Y₄ZnS₂ (space group Cmcm) | phonons alone in r²SCAN, at 300 K | electron mean free path λ at 300 K (r2SCAN) 2.6 nm
Ni₅GaS (space group P4/mmm) | phonons alone in r²SCAN, at 300 K | electron mean free path λ at 300 K (r2SCAN) 5.9 nm
AlTi₄N₃ MAX phase | phonons alone in r²SCAN, at 300 K | electron mean free path λ at 300 K (r2SCAN) 12.7 nm